First-principles data

1. CoFe3N4 [Pmm2]: vdW-DF2 (remark: doubtful: it includes the strain energy of another functional's geometry) energy relative to the Pc ordering -1.104 meV per atom